DFT results

Within r2SCAN+rVV10 with the gap of HSE06, with independent particles, monoclinic Bi2MgO6Sn (No. 14) is found to have an Im(ñ) of the film at 365 nm of 0.00 and a film refractive index at 365 nm of 2.62.